DFT (r2SCAN) run on Ti2NbAl5 intermetallic (P4/mmm, tetragonal) finished: ΔHf = -0.42 eV/atom
DFT (r2SCAN) run on YSiS (P3m1, trigonal) finished: ΔHf = -1.49 eV/atom
r²SCAN+U run on quadruple perovskite YCu3Fe4O12 (Im-3) finished: ΔHf = -1.61 eV/atom
AM05 run on ZrTiWSi6 (P2) finished: ΔHf = -0.61 eV/atom
DFT (PBEsol) run on ordered Al0.25Sc0.5In0.25N (P2/m, monoclinic) finished: ΔHf = -1.24 eV/atom
DFT (r2SCAN) run on GeSi2O6 (C2/c, monoclinic) finished: ΔHf = -2.58 eV/atom
DFT (r2SCAN) run on neodymium hafnium nitride NdHf2N3 (P-3m1, trigonal) finished: ΔHf = -1.87 eV/atom
hybrid DFT (HSE06) run on Mn6ZnSn intermetallic (Pm, monoclinic) (remark: doubtful: it includes the strain energy of another functional's geometry) finished: ΔHf = 0.50 eV/atom